* monoclinic Ca2InSbAs in P2_1/m: r²SCAN+rVV10 states at Fermi level with spin-orbit coupling 0.16 per eV per atom
* CsCl-type HfCo: r²SCAN states at Fermi level with spin-orbit coupling 0.37 per eV per atom, cohesive energy with spin-orbit coupling 5.75 eV/atom
* Co2IrSb6 in P-31m: r²SCAN states at Fermi level with spin-orbit coupling 0.49 per eV per atom
* orthorhombic Ba2AuZn5 in Cmcm: r²SCAN states at Fermi level with spin-orbit coupling 0.51 per eV per atom
* tetragonal Ba2Au3Sn4Bi in P-4m2: r²SCAN states at Fermi level with spin-orbit coupling 0.36 per eV per atom
* Au4ZnAl2 in Pbam: r²SCAN states at Fermi level with spin-orbit coupling 0.24 per eV per atom
* orthorhombic YRhBi in Pnma: r²SCAN states at Fermi level with spin-orbit coupling 0.48 per eV per atom
* tetragonal Sc2Pt9Bi in P4/mmm: r²SCAN states at Fermi level with spin-orbit coupling 0.47 per eV per atom
* Au6Sn2Ge in C2/m: r²SCAN states at Fermi level with spin-orbit coupling 0.36 per eV per atom
* monoclinic Sc3Te4 in C2/m: r²SCAN+rVV10 states at Fermi level with spin-orbit coupling 0.33 per eV per atom
* HfZr2Ni2Pd2As4 in Pm: r²SCAN states at Fermi level with spin-orbit coupling 0.13 per eV per atom
* orthorhombic ScMg3Pt3 in Cmmm: r²SCAN states at Fermi level with spin-orbit coupling 0.33 per eV per atom, cohesive energy with spin-orbit coupling 4.36 eV/atom
* rhombohedral Th2Zn17 in R-3m: r²SCAN states at Fermi level with spin-orbit coupling 0.21 per eV per atom
* tetragonal U2Fe3IrP4 in P-4m2: r²SCAN states at Fermi level with spin-orbit coupling 0.58 per eV per atom
* monoclinic MgMn2Au8 in C2/m: r²SCAN states at Fermi level with spin-orbit coupling 0.30 per eV per atom
* orthorhombic Au7Sb3 in Immm: r²SCAN states at Fermi level with spin-orbit coupling 0.39 per eV per atom
* ThPoSe in Pnma: r²SCAN+rVV10 states at Fermi level with spin-orbit coupling 0.06 per eV per atom
* orthorhombic In10IrS10 in Pbam: r²SCAN+rVV10 states at Fermi level with spin-orbit coupling 0.05 per eV per atom
* HfTiIr2 in P4/mmm: r²SCAN states at Fermi level with spin-orbit coupling 0.82 per eV per atom, cohesive energy with spin-orbit coupling 6.79 eV/atom
* ScHf3Zn8 in P3m1: r²SCAN states at Fermi level with spin-orbit coupling 0.61 per eV per atom, cohesive energy with spin-orbit coupling 3.11 eV/atom
* monoclinic K3Sc2HfTe6 in C2/m: r²SCAN+rVV10 states at Fermi level with spin-orbit coupling 0.43 per eV per atom
* Mo4Rh2Ir3 in C2/m: r²SCAN states at Fermi level with spin-orbit coupling 0.74 per eV per atom
* monoclinic Ag3IrI2F6 in C2/m: r²SCAN states at Fermi level with spin-orbit coupling 0.26 per eV per atom
* rhombohedral Mg3Rh2Sn2 in R-3m: r²SCAN states at Fermi level with spin-orbit coupling 0.33 per eV per atom
* hexagonal AuZn3 in P6_3/mmc: r²SCAN states at Fermi level with spin-orbit coupling 0.21 per eV per atom
* triclinic Ni2Ir2Cu in P-1: r²SCAN states at Fermi level with spin-orbit coupling 0.98 per eV per atom, cohesive energy with spin-orbit coupling 5.13 eV/atom
* La2Au3GaGe4 in P-4m2: r²SCAN states at Fermi level with spin-orbit coupling 0.21 per eV per atom
* tetragonal LaIr2P2 in P4/nmm: r²SCAN states at Fermi level with spin-orbit coupling 0.41 per eV per atom, cohesive energy with spin-orbit coupling 5.80 eV/atom
* orthorhombic copper germanium telluride in Imm2: r²SCAN+rVV10 states at Fermi level with spin-orbit coupling 0.14 per eV per atom